| crystal | symmetry | system | functional | remark | energy ħω_pl of the lowest plasma resonance (highest-conductivity or mean polarisation) [eV] |
|---|---|---|---|---|---|
| Ta2Si | I4/mcm | - | r2SCAN, for the best-conducting or the mean polarisation | above a zero of ε1 at 1.58 eV that is too damped to count | 21.60 |
| Cs12Rb3Au4 | Im-3m | - | r2SCAN, for the best-conducting or the mean polarisation | - | 2.16 |
| GeNbTe6 | C2/m | - | r2SCAN+rVV10, for the best-conducting or the mean polarisation | above a zero of ε1 at 1.50 eV that is too damped to count | 17.67 |
| Pr2NiSn4 | Pnma | - | r2SCAN, for the best-conducting or the mean polarisation | above a zero of ε1 at 1.09 eV that is too damped to count | 13.69 |
| Sc5Re2C7 | Cmmm | - | r2SCAN, for the best-conducting or the mean polarisation | above a zero of ε1 at 1.01 eV that is too damped to count | 20.55 |
| Ca3Y2As3 | P6_3/mcm | - | r2SCAN, for the best-conducting or the mean polarisation | above a zero of ε1 at 1.23 eV that is too damped to count | 9.35 |
| LiPo4Te3 | Pbam | wavelength: 633, thickness: 10 | r2SCAN, for the best-conducting or the mean polarisation | - | 4.41 |
| SrY3Te4 | P6_3mc | - | r2SCAN, for the best-conducting or the mean polarisation | above a zero of ε1 at 2.04 eV that is too damped to count | 15.25 |